Calculated properties

* orthorhombic Ge₂N₂O [Cmc2₁, #36]: PBEsol volume of the unit cell 277.2 Å³, number of atoms in the cell 20
* rhombohedral W₄V [R3̄m, #166]: r²SCAN volume of the unit cell (hexagonal axes) 230.5 Å³, number of formula units Z 3, volume per atom 15.37 Å³
* tetragonal Zn₂GeTe₄ [I4̄, #82]: r2SCAN+rVV10 volume of the unit cell (Z = 2) 414.3 Å³
* orthorhombic AlIn₃SbN₃ [Pmm2, #25]: r²SCAN volume of the unit cell 143.9 Å³, number of atoms in the cell 8
* rhombohedral AlGa₂Tl₂N₅ [R3m, #160]: HSEsol volume of the unit cell (hexagonal axes, 30 atoms) 390.7 Å³
* CoPtO₂ delafossite: LAK volume of the unit cell (hexagonal axes, 12 atoms) 129.7 Å³
* cubic RhZr₃ [Pm3̄n, #223]: r2SCAN+SOC volume of the unit cell (8 atoms) 159.3 Å³
* zuktamrurite (FeP₂): MACE-MPA-0 (machine-learned potential) volume of the unit cell (Z = 2) 75.50 Å³
* orthorhombic Sn₂Mg₅Ca [Immm, #71]: r²SCAN volume of the unit cell (Z = 2) 410.2 Å³
* monoclinic Al₂Cu₂Te₃Se [C2, #5]: r2SCAN+rVV10 volume of the unit cell (16 atoms) 408.5 Å³, volume per atom 25.53 Å³
* alpha-Bi₂SeO₅: r2SCAN+rVV10 volume of the unit cell (64 atoms) 1007 Å³
* rhombohedral W₂ZnSrBa₄O₁₂ [R3̄, #148]: r2SCAN+U volume of the unit cell (hexagonal axes, Z = 3) 885.6 Å³
* ZrTa2Si9C12 [P31m]: SevenNet-l3i5 (machine-learned potential) volume of the unit cell (Z = 1) 277.9 Å³
* rhombohedral WV₃TiTa [R3m, #160]: r²SCAN volume of the unit cell (hexagonal axes, Z = 3) 276.2 Å³
* orthorhombic FeBiCa₂S₅ [Pnma, #62]: r2SCAN+rVV10 volume of the unit cell 817.2 Å³, number of atoms in the cell 36
* monoclinic Sr₅AsP₇ [Cm, #8]: PET-OMat-S (machine-learned potential) volume of the unit cell (26 atoms) 689.7 Å³, volume per atom 26.53 Å³
* AgMgF5 [Imma]: r²SCAN volume of the unit cell 441.3 Å³, number of atoms in the cell 28
* La3Mg4Pd4 [Immm]: r²SCAN volume of the unit cell (Z = 2) 503.4 Å³
* rhombohedral Ni₄SrO₈ [R3̄m, #166]: r2SCAN+U+rVV10 volume of the unit cell (hexagonal axes, Z = 3) 493.0 Å³, volume per atom 12.64 Å³
* rhombohedral TiHf₃La₄O₁₄ [R3̄m, #166]: PBE volume of the unit cell (hexagonal axes) 931.2 Å³, number of formula units Z 3
* rhombohedral UNaSe₄ [R3̄m, #166]: PBEsol volume of the unit cell (hexagonal axes) 448.4 Å³, number of formula units Z 3, volume per atom 24.91 Å³
* rhombohedral ZnHg₂CdS₄ [R3m, #160]: r²SCAN volume of the unit cell (hexagonal axes) 579.9 Å³, number of formula units Z 3, volume per atom 24.16 Å³
* zinc-blende GaSb: MACE-MPA-0 (machine-learned potential) volume of the unit cell 238.7 Å³, number of formula units Z 4
* trigonal Sn₂W₃ [P3̄m1, #164]: r²SCAN volume of the unit cell (Z = 16) 1856 Å³, volume per atom 23.20 Å³